Calculated properties

r²SCAN with HSE06 band edges run on La2MgPtO6 (P21/c), La on Pt's site, in the growth that favours it most (remark: further charges may be stable) finished: formation energy for EF in the middle of the band gap = 2.28 eV
DFT (r2SCAN) run on WRh2Pt2 (C2/m) finished: bulk resistivity times mean free path along the axis where the product is largest = 9.70 ×10⁻¹⁶ Ω m²